{"formula": "TaO(AsO4)", "sg": "P21/c", "xc": "r²SCAN", "total magnetic moment per formula unit [μB]": 0.00}
{"formula": "Sr2NbRuO6", "sg": "P4/mbm", "xc": "RPBE", "magnetic moment [μB/formula unit]": 1.17}
{"formula": "CoCr5O9", "sg": "P-1", "xc": "r²SCAN+U", "total magnetic moment per formula unit [μB]": 0.00}
{"formula": "RbAlS2", "sg": "C2/c", "xc": "HSE06", "net magnetic moment [μB per formula unit]": 0.00}